Computed values

Q: What does MACE-MPA-0 (machine-learned potential) give for Ba2OSrTl (P4/mmm)?
A: The conventional cell volume is 162.2 Å³ and the number of formula units Z is 1.

Q: What does r2SCANh give for LiN3Zr2 (P-3m1)?
A: The volume of the unit cell (Z = 1) is 70.92 Å³.

Task: estimate the vdW-DF-C09 result for CdHgTe2 (Cm).
Answer: volume of the unit cell 544.0 Å³ and number of formula units Z 4

Q: What does rVV10 give for Hf2Se8SnZr (P3m1)?
A: The cell volume V (12 atoms) is 314.7 Å³ and the volume per atom is 26.23 Å³.

Task: estimate the rev-vdW-DF2 result for romarchite (OSn).
Answer: volume of the conventional unit cell 71.67 Å³ and number of formula units Z 2

Task: estimate the r2SCAN+U result for H6MnO6Sr2 (P21/c).
Answer: volume of the unit cell (Z = 2) 296.4 Å³

Task: estimate the WC result for C15 CaIr2 (Fd-3m).
Answer: volume of the conventional unit cell 422.1 Å³ and number of formula units Z 8

Task: estimate the DFT-r2SCAN result for Ge2ThZn (I4/mmm).
Answer: unit cell volume (16 atoms) 337.3 Å³

Q: What does PET-OMat-S (machine-learned potential) give for CsGdS2 (R-3m)?
A: The unit cell volume (hexagonal axes, Z = 3) is 361.9 Å³.

Q: What does DFT-r2SCAN give for CuNiRuZn3 (Amm2)?
A: The unit-cell volume (12 atoms) is 150.0 Å³.

Q: What does r2SCAN+rVV10 give for AlAsGaSb (R3m)?
A: The unit-cell volume (hexagonal axes) is 309.7 Å³ and the number of formula units Z is 3.

Task: estimate the r2SCAN+rVV10 result for MnTa4 (I4/m).
Answer: volume of the unit cell 164.2 Å³, number of formula units Z 2 and volume per atom 16.42 Å³

Task: estimate the r2SCAN+rVV10 result for Br4HgK2 (Pbam).
Answer: unit cell volume 457.8 Å³ and number of atoms in the cell 14

Task: estimate the DFT-r2SCAN result for Ni3Rh2Se8 (C2/m).
Answer: cell volume (26 atoms) 480.7 Å³

Q: What does DFT-PBEsol give for Ag2SnAsS4 (P1)?
A: The volume of the conventional unit cell is 155.9 Å³ and the number of formula units Z is 1.

Q: What does DFT-PBEsol give for hcp Zn?
A: The conventional cell volume is 28.26 Å³ and the number of atoms in the cell is 2.

Q: What does DFT-HSE06 give for AgIn2SbTe2 (I-4m2)?
A: The unit cell volume is 414.4 Å³ and the number of formula units Z is 2.

Task: estimate the DFT-PBEsol result for MoPt (Pmma).
Answer: cell volume V 59.50 Å³ and number of atoms in the cell 4

Q: What does optB86b-vdW give for Al3Pt2 (P-3m1)?
A: The unit cell volume (Z = 1) is 80.53 Å³.

Task: estimate the DFT-r2SCAN result for CsIr4Al2As2 (P4/mmm).
Answer: unit cell volume 174.3 Å³ and number of formula units Z 1

Q: What does r2SCAN+U give for CoO(OH) (Pnma)?
A: The volume of the conventional unit cell (Z = 4) is 113.1 Å³ and the volume per atom is 7.070 Å³.

Q: What does r2SCAN+D3(BJ) give for ordered Zr0.5Ti0.5S3 (Pm)?
A: The unit cell volume (8 atoms) is 157.3 Å³.

Q: What does DFT-r2SCAN give for MoN3Zr4 (P63/mmc)?
A: The unit-cell volume (Z = 2) is 224.4 Å³.

Q: What does DFT-PBEsol give for ordered Mg0.5Hg0.5Te (C2/m)?
A: The cell volume V (8 atoms) is 230.0 Å³.

Q: What does GFN1-xTB (tight binding) give for AsGaIn2P2 (P3m1)?
A: The cell volume is 150.5 Å³, the number of atoms in the cell is 6 and the volume per atom is 25.08 Å³.

Task: estimate the DFT (LDA) result for AlI3Na2 (Immm).
Answer: volume of the unit cell 385.1 Å³ and number of formula units Z 2

Task: estimate the DFT-r2SCAN result for AsCu4LaP2 (P4/nmm).
Answer: unit cell volume 255.0 Å³, number of formula units Z 2 and volume per atom 15.94 Å³

Q: What does r2SCAN+rVV10 give for BaBr2N2 (P-3m1)?
A: The unit cell volume is 163.5 Å³, the number of formula units Z is 1 and the volume per atom is 32.70 Å³.

Q: What does DFT-PBE give for Si3U4 (C2/m)?
A: The volume of the unit cell (Z = 2) is 256.6 Å³.

Q: What does DFT-r2SCAN give for ordered MgTe0.5S0.5 (P-4m2)?
A: The cell volume V (4 atoms) is 110.6 Å³.

Task: estimate the PBE+U result for F5NiOV (P32).
Answer: unit cell volume (24 atoms) 315.4 Å³

Q: What does DFT-PBE give for CGe2Si3 (Pm)?
A: The unit cell volume (12 atoms) is 210.4 Å³.